{"compound": "PtTe₄", "space_group": "P4/nbm", "method": "r2SCAN+D4", "calculated energy gap [eV]": 0.00}
{"compound": "TaW₇", "space_group": "Im-3m", "method": "r2SCAN", "electronic density of states at the Fermi level N(EF) [per eV per atom]": 0.36}
{"compound": "Ca2SiGeO6", "space_group": "R-3m", "system": "2 + 2 superlattice", "method": "PBEsol", "atomic volume [A^3/atom]": 9.8}
{"compound": "Bi₆TaO₁₂", "space_group": "R-3", "method": "r2SCAN", "bulk modulus [GPa]": 76}